{"compound": "Ga8As7P", "space_group": "F-43m", "system": "P on Ga's site, site 16e at 0.13 0.13 0.13", "method": "HSE06", "remark": "further charges may be stable", "(2+/+) charge transition level above the VBM [eV]": 0.70, "(2+/+) charge transition level below the CBM [eV]": 0.79, "(+/0) charge transition level above the VBM [eV]": 0.98, "(+/0) charge transition level below the CBM [eV]": 0.51}
{"compound": "tetragonal Zn2SnSe4", "space_group": "#82", "system": "V_{Sn}", "method": "HSE06", "remark": "further charges may be stable", "(−/2−) charge transition level above the VBM [eV]": 1.67, "(−/2−) charge transition level below the CBM [eV]": 0.10}
{"compound": "rhombohedral CaZr(SO4)3", "space_group": "#161", "system": "H_{i}", "method": "DD-RSH-CAM", "(+/−) charge transition level above the VBM [eV]": 6.54, "(+/−) charge transition level below the CBM [eV]": 2.55}
{"compound": "SrBiS2F", "space_group": "P4/nmm", "system": "F on S's site, site 2c at 0.25 0.25 0.81", "method": "r²SCAN+rVV10 with HSE06 band edges", "remark": "further charges may be stable; By its imaginary polar vibration the perfect crystal would distort at 0 K, and these numbers are for the undistorted form", "(+/0) charge transition level above the VBM [eV]": 1.22, "(+/0) charge transition level below the CBM [eV]": 0.00}
{"compound": "tetragonal Sr3GeO5", "space_group": "#130", "system": "Li_{Sr}, site 8f at 0.06 0.94 0.25", "method": "HSE06", "remark": "further charges may be stable", "(0/−) charge transition level above the VBM [eV]": 0.85, "(0/−) charge transition level below the CBM [eV]": 3.78}
{"compound": "Rb6InP3S14", "space_group": "C2/c", "system": "Cl on S's site, site 8f at 0.07 0.05 0.35", "method": "r²SCAN+rVV10 with HSE06 band edges", "(+/0) charge transition level above the VBM [eV]": 1.59, "(+/0) charge transition level below the CBM [eV]": 1.47, "(0/−) charge transition level above the VBM [eV]": 1.72, "(0/−) charge transition level below the CBM [eV]": 1.34}
{"compound": "zinc-blende Si0.5Ge0.5", "system": "C_{Si}–V_{Si} pair, an ordered alloy", "method": "r2SCAN", "remark": "C_Si–v_Si(-2) can rearrange into a lower defect; C_Si–v_Si(-3) can rearrange into a lower defect; C_Si–v_Si can rearrange into a lower defect; at or just beyond a band edge in HSE06", "(2−/3−) charge transition level above the VBM [eV]": 0.93}
{"compound": "triclinic RbH2I3O9", "space_group": "#1", "system": "Ca_{Rb}, site 1a at 0.28 0.63 0.3", "method": "HSE06", "(+/−) charge transition level above the VBM [eV]": 3.02, "(+/−) charge transition level below the CBM [eV]": 1.83}
{"compound": "rhombohedral K3Au3Sb2", "space_group": "#166", "system": "O_{Sb}", "method": "HSE06", "remark": "further charges may be stable", "(+/−) charge transition level above the VBM [eV]": 1.08, "(+/−) charge transition level below the CBM [eV]": 0.31}
{"compound": "orthorhombic La4SiO8", "space_group": "#62", "system": "Cr_{La}, site 4c at 0.01 0.25 0.01", "method": "HSE06", "(3+/2+) charge transition level above the VBM [eV]": 0.42, "(3+/2+) charge transition level below the CBM [eV]": 5.28, "(2+/+) charge transition level above the VBM [eV]": 1.52, "(2+/+) charge transition level below the CBM [eV]": 4.18, "(+/0) charge transition level above the VBM [eV]": 2.45, "(+/0) charge transition level below the CBM [eV]": 3.25}
{"compound": "MgSi2B12", "space_group": "Pnma", "system": "interstitial H", "method": "HSE06", "(+/−) charge transition level above the VBM [eV]": 1.81, "(+/−) charge transition level below the CBM [eV]": 0.83}
{"compound": "stannite copper cadmium tin selenide", "system": "V_{Cd}", "method": "r²SCAN with HSE06 band edges", "remark": "further charges may be stable", "(0/−) charge transition level above the VBM [eV]": 0.04, "(0/−) charge transition level below the CBM [eV]": 0.57, "(−/2−) charge transition level above the VBM [eV]": 0.14, "(−/2−) charge transition level below the CBM [eV]": 0.47}
{"compound": "rhombohedral ordered Ga0.5Al0.5P", "space_group": "#160", "system": "Mg_{Al}", "method": "HSE06", "(0/−) charge transition level above the VBM [eV]": 0.07, "(0/−) charge transition level below the CBM [eV]": 2.19}
{"compound": "tetragonal cadmium oxyorthosilicate", "space_group": "#129", "system": "Cl_{O}, site 2c at 0.25 0.25 0.89", "method": "r²SCAN with HSE06 band edges", "remark": "further charges may be stable; Its formation energy is below zero at every Fermi level, so either the crystal takes up this defect in bulk, or a competing phase that would limit it isn't listed", "(+/0) charge transition level above the VBM [eV]": 2.50, "(+/0) charge transition level below the CBM [eV]": 0.02}
{"compound": "ZnSe2O5", "space_group": "Pbcn", "system": "C on O's site, site 4c at 0 0.43 0.25", "method": "HSE06", "remark": "further charges may be stable", "(+/0) charge transition level above the VBM [eV]": 2.32, "(+/0) charge transition level below the CBM [eV]": 2.09, "(0/2−) charge transition level above the VBM [eV]": 2.45, "(0/2−) charge transition level below the CBM [eV]": 1.95}
{"compound": "forsterite (Mg2SiO4)", "space_group": "Pnma", "system": "Si on Mg's site, site 4c at 0.22 0.25 0.49", "method": "HSE06", "remark": "further charges may be stable", "(2+/0) charge transition level above the VBM [eV]": 4.90, "(2+/0) charge transition level below the CBM [eV]": 1.79}
{"compound": "bixbyite diindium trioxide", "system": "Al_{In}–Mg_{In} pair", "method": "HSE06", "remark": "the host may rearrange around Al_In–Mg_In(+1); the host may rearrange around Al_In–Mg_In(+2)", "(2+/+) charge transition level above the VBM [eV]": 0.25, "(2+/+) charge transition level below the CBM [eV]": 2.36}
{"compound": "alpha-Al2O3", "space_group": "R-3c", "system": "H on O's site", "method": "HSE06", "remark": "further charges may be stable", "(+/−) charge transition level above the VBM [eV]": 7.00, "(+/−) charge transition level below the CBM [eV]": 1.09}
{"compound": "glassy Sn0.3333O0.6667", "system": "W_{Sn}, mean over sites", "method": "r2SCAN", "remark": "the same calculation in HSE06 failed its lab check; a learned potential made the glass; only 2 of 6 sites gave a value", "(2+/+) charge transition level above the VBM [eV]": 1.77}
{"compound": "orthorhombic Ca2ZrO4", "space_group": "#55", "system": "V_{O}, site 4g at 0.23 0.04 0", "method": "r²SCAN with HSE06 band edges", "remark": "further charges may be stable", "(2+/+) charge transition level above the VBM [eV]": 3.19, "(2+/+) charge transition level below the CBM [eV]": 2.27, "(+/0) charge transition level above the VBM [eV]": 4.14, "(+/0) charge transition level below the CBM [eV]": 1.33}
{"compound": "orthorhombic Cu2CdSiS4", "space_group": "#31", "system": "V_{Cu}", "method": "r²SCAN with HSE06 band edges", "(0/−) charge transition level above the VBM [eV]": 0.13, "(0/−) charge transition level below the CBM [eV]": 2.20}
{"compound": "double perovskite Ba2TmNbO6", "system": "V_{Nb}", "method": "DD-RSH-CAM", "remark": "4f levels left out", "(3+/−) charge transition level above the VBM [eV]": 2.43, "(3+/−) charge transition level below the CBM [eV]": 3.20, "(−/5−) charge transition level above the VBM [eV]": 2.80, "(−/5−) charge transition level below the CBM [eV]": 2.82}
{"compound": "B1 magnesium monoxide", "system": "Ga_{Mg}–Na_{Mg} pair", "method": "HSE06", "(0/2−) charge transition level above the VBM [eV]": 6.05, "(0/2−) charge transition level below the CBM [eV]": 0.49}
{"compound": "beta-trilithium tantalate", "system": "Ta_{i}", "method": "HSE06", "(+/0) charge transition level above the VBM [eV]": 4.97, "(+/0) charge transition level below the CBM [eV]": 1.24}